DFT results

Q: What does r2SCAN meta-GGA give for WTi$_{3}$ [No. 63]?
A: The volume of the unit cell (16 atoms) is 264.4 Å³.

Q: What does HSE06 hybrid DFT give for In$_{2}$Pt$_{2}$Mg$_{3}$ [No. 166]?
A: The volume of the unit cell (hexagonal axes) is 402.1 Å³, the number of atoms in the cell is 21 and the volume per atom is 19.15 Å³.

Task: estimate the HSE06 hybrid DFT result for AlGa$_{3}$In$_{8}$As$_{12}$ [No. 1].
Answer: volume of the unit cell 635.0 Å³ and number of formula units Z 1

Task: estimate the SevenNet-0 (machine-learned potential) result for Sn$_{2}$Al$_{4}$La$_{3}$ [No. 12].
Answer: volume of the unit cell (18 atoms) 475.2 Å³ and volume per atom 26.40 Å³

Q: What does DFT (PBE) give for BiAg$_{2}$NaTe$_{4}$ [No. 121]?
A: The volume of the unit cell is 601.0 Å³ and the number of formula units Z is 2.

Q: What does HSE06 hybrid DFT give for NbTaMo$_{2}$C$_{4}$ [No. 47]?
A: The volume of the unit cell is 84.53 Å³ and the number of formula units Z is 1.

Task: estimate the DFT (PBE) result for GaInP$_{2}$ [No. 156].
Answer: volume of the unit cell 94.39 Å³ and number of formula units Z 1

Task: estimate the DFT (PBEsol) result for spinel CoCr2O4 [Fd-3m].
Answer: volume of the unit cell 557.9 Å³ and number of atoms in the cell 56